DFT results

[GFN1-xTB (tight binding)] Ga₅As₄Sb (Cm): volume of the conventional unit cell = 500.1 Å³, number of formula units Z = 2, volume per atom = 25.00 Å³
[AM05] MgScInSi (Pmmm): volume of the conventional unit cell (4 atoms) = 75.98 Å³
[r2SCAN meta-GGA] HoSb (Fm-3m): volume of the conventional unit cell (Z = 4) = 233.8 Å³
[r²SCAN+rVV10+SOC] PbSnTe2 (Pmmn): volume of the conventional unit cell (Z = 2) = 261.8 Å³
[r²SCAN+rVV10] GaSeBr₇ (Pc): volume of the conventional unit cell = 601.0 Å³, number of formula units Z = 2
[PET-OMat-S (machine-learned potential)] KHS (P21/m): volume of the conventional unit cell = 144.6 Å³, number of formula units Z = 2
[r2SCAN meta-GGA] β1-Ni₃Si: volume of the conventional unit cell (4 atoms) = 41.58 Å³
[DFT (PBE)] InGaAlP3 (P3m1): volume of the conventional unit cell = 135.8 Å³, number of formula units Z = 1
[r²SCAN+rVV10] SbB₄As₃O₁₆ (P-4): volume of the conventional unit cell = 277.4 Å³, number of atoms in the cell = 24
[r²SCAN+rVV10] BaZn₂Si₂O₇ (Cmcm): volume of the conventional unit cell = 664.3 Å³, number of formula units Z = 4
[PET-MAD-S 1.6 (machine-learned potential)] In4N3Sb (Pmm2): volume of the conventional unit cell = 152.0 Å³, number of atoms in the cell = 8
[AM05+U] Li₂BaCrO₄ (I-42m): volume of the conventional unit cell = 208.0 Å³, number of formula units Z = 2, volume per atom = 13.00 Å³
[r2SCAN meta-GGA] Fe₂CoIr₅ (I4/mmm): volume of the conventional unit cell = 214.9 Å³, number of formula units Z = 2, volume per atom = 13.43 Å³
[r2SCAN meta-GGA] Sr₂Cu₂ZrSe₅ (C2/m): volume of the conventional unit cell (Z = 2) = 469.4 Å³
[r²SCAN+rVV10] NbCuSiSb (Pmmn): volume of the conventional unit cell = 274.1 Å³, number of atoms in the cell = 16
[DFT (PBEsol)] Lu4AsP3 (Pm-3m): volume of the conventional unit cell = 165.4 Å³, number of formula units Z = 1
[B3PW91] AlIn3O4 (Amm2): volume of the conventional unit cell = 269.5 Å³, number of formula units Z = 2
[DFT (PBEsol)] Ti₂NiPd₅ (I4/mmm): volume of the conventional unit cell (Z = 2) = 223.5 Å³
[r2SCAN meta-GGA] RaAl₄ (I4/mmm): volume of the conventional unit cell = 246.8 Å³, number of formula units Z = 2
[PET-MAD-S 1.6 (machine-learned potential)] Ta₂VMo₅ (I4/mmm): volume of the conventional unit cell = 255.1 Å³, number of formula units Z = 2
[r²SCANh] NaCaMnV₂(PO₄)₃ (C2/c): volume of the conventional unit cell = 904.8 Å³, number of atoms in the cell = 80
[r2SCAN meta-GGA] Y₃Ni₂ (Cmmm): volume of the conventional unit cell = 228.8 Å³, number of formula units Z = 2
[r²SCAN+rVV10] InGa₂Al₂Sb₅ (C2): volume of the conventional unit cell = 597.4 Å³, number of atoms in the cell = 20
[SevenNet-l3i5 (machine-learned potential)] SrPt2Zn3 (P6/mmm): volume of the conventional unit cell (Z = 1) = 114.9 Å³